Computed values

When ordered Cs0.5Rb0.5CuS in No. 11 is calculated with r2SCAN+rVV10, the electron band mass is 0.38 m₀.
We ran r2SCAN+rVV10 on CdHfCl6 in P-31c and found that its electron band mass is 3.50 m₀.
We ran r2SCAN+U on CaLaMnSnO6 in No. 1 and found that its electron band mass is 1.90 m₀.
We ran SOGGA on AgAlGeS4 in No. 82 (remark: doubtful) and found that its electron band mass is 0.35 m₀.
We ran DFT (r2SCAN) on SrAuF6 in P-1 and found that its electron band mass is 25.00 m₀.
When SrPdF4 (strontium palladium fluoride) in No. 70 is calculated with DFT (r2SCAN), the electron band mass is 8.90 m₀.
When Ra(OH)2·H2O in No. 11 is calculated with DFT (r2SCAN), the electron band mass is 0.43 m₀.
When HgHF3 in No. 14 is calculated with DFT (r2SCAN), the electron band mass is 0.44 m₀.
When RbHgPdF6 (rubidium mercury palladium fluoride) in No. 5 is calculated with DFT (r2SCAN), the electron band mass is 37.00 m₀.
We ran r2SCAN+D3(BJ) on RbScGeBr6 in No. 149 (remark: doubtful) and found that its electron band mass is 6.91 m₀.
We ran rVV10 on TiAs2O6F2 in No. 147 (remark: doubtful) and found that its electron band mass is 1.92 m₀.
When Ba2Zn7F18 (barium zinc fluoride) in No. 2 is calculated with DFT (r2SCAN), the electron band mass is 0.50 m₀.
We ran DFT (r2SCAN) on Th(AsO4)Cl in No. 12 and found that its electron band mass is 2.50 m₀.
We ran HSE06+SOC on CdZnSn2Sb4 in I-4 and found that its electron band mass is 0.02 m₀.
When Ba2AlTaS6 (barium aluminum tantalum sulfide) in No. 166 is calculated with DFT (r2SCAN), the electron band mass is 0.48 m₀.
We ran DFT-PBEsol on BaPb2V6O18 in C2 (remark: doubtful) and found that its electron band mass is 3.35 m₀.